Task: estimate the HSE12s result for PtFe3 intermetallic in R-3m.
Answer: conventional cell volume (hexagonal axes) 167.1 Å³, number of atoms in the cell 12 and volume per atom 13.92 Å³

Task: estimate the DFT-r2SCAN result for CuTiTe2 (copper titanium telluride) in P21/m.
Answer: volume of the unit cell 188.0 Å³, number of atoms in the cell 8 and volume per atom 23.50 Å³

Task: estimate the optB88-vdW result for PtCu2Al intermetallic in Pmm2.
Answer: cell volume (4 atoms) 53.92 Å³

Q: What does r²SCAN+rVV10 give for Rb2PbCd2Se4 in C2/m?
A: The volume of the unit cell is 552.5 Å³, the number of atoms in the cell is 18 and the volume per atom is 30.69 Å³.

Q: What does PET-OMAD-S (machine-learned potential) give for In2PAs in Cm?
A: The unit cell volume is 643.1 Å³ and the number of atoms in the cell is 24.

Q: What does DFT-r2SCAN give for KLaSnF6 (potassium lanthanum tin fluoride) in P3?
A: The cell volume V is 141.6 Å³ and the number of formula units Z is 1.

Task: estimate the MACE-MPA-0 (machine-learned potential) result for Ni2AgSn intermetallic in Fm-3m.
Answer: unit cell volume 235.8 Å³ and number of atoms in the cell 16

Task: estimate the LAK result for SrMg2H6 (strontium magnesium hydride) in P4/mmm.
Answer: unit cell volume 114.6 Å³, number of formula units Z 1 and volume per atom 12.73 Å³

Q: What does DFT-r2SCAN give for Hg4SSe2Te in I-42m?
A: The cell volume V is 479.9 Å³, the number of formula units Z is 2 and the volume per atom is 29.99 Å³.

Q: What does rev-vdW-DF2 give for AlBAs2 in P3m1?
A: The cell volume V is 140.1 Å³ and the number of formula units Z is 2.

Task: estimate the DFT-r2SCAN result for ScNi4Zn2 intermetallic in P42/mnm.
Answer: unit-cell volume (Z = 2) 182.4 Å³ and volume per atom 13.03 Å³

Q: What does HISS give for YScO2 in R-3m?
A: The cell volume V (hexagonal axes) is 199.3 Å³ and the number of atoms in the cell is 12.